| crystal | case | method | calculated direct gap Eg^dir [eV] |
|---|---|---|---|
| ilmenite cobalt metatitanate | after r2SCAN+U structural relaxation | LC-ωPBE | 9.22 |